crystal, space group, theory, result
MgCoP4O12, C2/c, r²SCAN+U, "rms displacement at 298 K (P, a) 0.074 Å; rms displacement at 298 K (P, b) 0.070 Å; rms displacement at 298 K (P, c) 0.077 Å; rms displacement at 298 K (O, a) 0.097 Å; rms displacement at 298 K (O, b) 0.101 Å; rms displacement at 298 K (O, c) 0.099 Å"
Na3Fe(PO4)2, C2/c, r²SCAN+U, "rms displacement at 298 K (P, a) 0.074 Å; rms displacement at 298 K (P, b) 0.070 Å; rms displacement at 298 K (P, c) 0.078 Å; rms displacement at 298 K (O, a) 0.110 Å; rms displacement at 298 K (O, b) 0.097 Å; rms displacement at 298 K (O, c) 0.104 Å"
K2Pu2O7, C2/c, r²SCAN, "rms displacement at 298 K (O, a) 0.119 Å; rms displacement at 298 K (O, b) 0.121 Å; rms displacement at 298 K (O, c) 0.111 Å"
Sr3Ca3As4P2, P-62m, r²SCAN+rVV10, "rms displacement at 298 K (P, c) 0.091 Å; rms displacement at 298 K (P, perpendicular to c) 0.097 Å"
Ca2PbSi3O9, P-1, r²SCAN, "rms displacement at 298 K (Si, a) 0.075 Å; rms displacement at 298 K (Si, b) 0.077 Å; rms displacement at 298 K (Si, c) 0.075 Å; rms displacement at 298 K (O, a) 0.093 Å; rms displacement at 298 K (O, b) 0.097 Å; rms displacement at 298 K (O, c) 0.092 Å"
ZrWO4, I41/amd, r²SCAN+U, "rms displacement at 298 K (Zr, c) 0.056 Å; rms displacement at 298 K (Zr, perpendicular to c) 0.056 Å; rms displacement at 298 K (W, c) 0.048 Å; rms displacement at 298 K (W, perpendicular to c) 0.047 Å; rms displacement at 298 K (O, c) 0.064 Å; rms displacement at 298 K (O, perpendicular to c) 0.063 Å"
Cu2ZnMnTe4, I-42m, r²SCAN+rVV10, "rms displacement at 298 K (Cu, c) 0.156 Å; rms displacement at 298 K (Cu, perpendicular to c) 0.146 Å; rms displacement at 298 K (Zn, c) 0.151 Å; rms displacement at 298 K (Zn, perpendicular to c) 0.153 Å; rms displacement at 298 K (Mn, c) 0.143 Å; rms displacement at 298 K (Mn, perpendicular to c) 0.144 Å"
CuMg(SO4)2, P21/c, r²SCAN, "rms displacement at 298 K (Cu, a) 0.108 Å; rms displacement at 298 K (Cu, b) 0.088 Å; rms displacement at 298 K (Cu, c) 0.074 Å; rms displacement at 298 K (Mg, a) 0.082 Å; rms displacement at 298 K (Mg, b) 0.085 Å; rms displacement at 298 K (Mg, c) 0.082 Å"
Nb4NiSi, P4/mcc, r²SCAN, "rms displacement at 298 K (Nb, c) 0.065 Å; rms displacement at 298 K (Nb, perpendicular to c) 0.062 Å; rms displacement at 298 K (Ni, c) 0.057 Å; rms displacement at 298 K (Ni, perpendicular to c) 0.063 Å; rms displacement at 298 K (Si, c) 0.058 Å; rms displacement at 298 K (Si, perpendicular to c) 0.065 Å"
BaZnCl4, Pbcn, r²SCAN+rVV10, "rms displacement at 298 K (Ba, a) 0.137 Å; rms displacement at 298 K (Ba, b) 0.118 Å; rms displacement at 298 K (Ba, c) 0.136 Å; rms displacement at 298 K (Zn, a) 0.128 Å; rms displacement at 298 K (Zn, b) 0.140 Å; rms displacement at 298 K (Zn, c) 0.148 Å"
Co2Si(P2O7)2, C2/c, r²SCAN+U, "rms displacement at 298 K (P, a) 0.070 Å; rms displacement at 298 K (P, b) 0.076 Å; rms displacement at 298 K (P, c) 0.072 Å; rms displacement at 298 K (O, a) 0.094 Å; rms displacement at 298 K (O, b) 0.101 Å; rms displacement at 298 K (O, c) 0.100 Å"
Dy2Fe2Si2C, C2/m, r²SCAN, "rms displacement at 298 K (Dy, a) 0.067 Å; rms displacement at 298 K (Dy, b) 0.066 Å; rms displacement at 298 K (Dy, c) 0.065 Å; rms displacement at 298 K (Fe, a) 0.062 Å; rms displacement at 298 K (Fe, b) 0.060 Å; rms displacement at 298 K (Fe, c) 0.068 Å"
Mg14CdZnO16, Pmmm, r²SCAN, "rms displacement at 298 K (Zn, a) 0.069 Å; rms displacement at 298 K (Zn, b) 0.057 Å; rms displacement at 298 K (Zn, c) 0.078 Å; rms displacement at 298 K (O, a) 0.066 Å; rms displacement at 298 K (O, b) 0.066 Å; rms displacement at 298 K (O, c) 0.066 Å"
CsHoSiS4, P212121, r²SCAN+rVV10, "rms displacement at 298 K (Cs, a) 0.211 Å; rms displacement at 298 K (Cs, b) 0.139 Å; rms displacement at 298 K (Cs, c) 0.124 Å; rms displacement at 298 K (Ho, a) 0.098 Å; rms displacement at 298 K (Ho, b) 0.100 Å; rms displacement at 298 K (Ho, c) 0.110 Å"
Ba3Al2N4, Pnna, r²SCAN, "rms displacement at 298 K (N, a) 0.106 Å; rms displacement at 298 K (N, b) 0.083 Å; rms displacement at 298 K (N, c) 0.103 Å"
TbScGe, I4/mmm, r²SCAN, "rms displacement at 298 K (Tb, c) 0.073 Å; rms displacement at 298 K (Tb, perpendicular to c) 0.086 Å; rms displacement at 298 K (Sc, c) 0.099 Å; rms displacement at 298 K (Sc, perpendicular to c) 0.087 Å; rms displacement at 298 K (Ge, c) 0.078 Å; rms displacement at 298 K (Ge, perpendicular to c) 0.083 Å"